Simulation summary

Formula	Symmetry	Method	Result
Mg3(BO3)2	Pnnm	r2SCAN+rVV10	unit cell volume (22 atoms) 201.3 Å³; volume per atom 9.150 Å³
Ce15B8N25	R-3c	PBE	unit cell volume (hexagonal axes) 3617 Å³; number of atoms in the cell 288